## Ge2 In4 La2 Rh1 (I4/mmm)
MACE-MPA-0 (machine-learned potential) results
volume of the conventional unit cell: 447.6 Å³
number of formula units Z: 2
volume per atom: 24.86 Å³

## Ag2 Ba1 S4 Si1 (I222)
HSE06 results
remark: doubtful
volume of the unit cell (16 atoms): 372.1 Å³
volume per atom: 23.26 Å³

## Cl11 Cs7 Ni2 (C2/m)
r2SCAN+U results
conventional cell volume (Z = 2): 1316 Å³

## InAlNSb (R3m)
LDA results
unit cell volume (hexagonal axes, 12 atoms): 252.8 Å³
volume per atom: 21.06 Å³

## Ba3 Na1 O6 Rh1 (R-3c)
r2SCAN results
unit cell volume (hexagonal axes, Z = 6): 1053 Å³

## As1 In6 P1 S4 (C2/m)
PBEsol results
unit cell volume: 514.9 Å³
number of atoms in the cell: 24

## Sc2 Se1 Te1 (Fd-3m)
r2SCAN results
conventional cell volume: 1463 Å³
number of formula units Z: 16

## Ge1 In2 O1 (I-42d)
HSE06 results
unit cell volume: 347.5 Å³
number of atoms in the cell: 16

## CdAu2Al (P4/mmm)
HSE06 results
unit cell volume: 70.00 Å³
number of formula units Z: 1
volume per atom: 17.50 Å³

## Cd2Nb2O7 (C2/m)
HSE06 results
cell volume V: 341.7 Å³
number of atoms in the cell: 22
volume per atom: 15.53 Å³

## Au1 Pd1 (P3m1)
r2SCAN results
unit-cell volume: 65.05 Å³
number of atoms in the cell: 4

## La1 Pt2 Sc1 (Amm2)
PET-MAD-S 1.6 (machine-learned potential) results
unit-cell volume: 175.3 Å³
number of formula units Z: 2